Calculated properties

When La_Si at the abrupt SiO2/Si(111) interface (areal density 1.95 × 10¹⁴ cm⁻²) is calculated with DFT-r2SCAN (remark: includes band bending; a lone dopant may differ; an idealized interface; this method failed its lab check), the potential step from the dopant (rise of SiO2's bands against Si's) is 0.31 eV.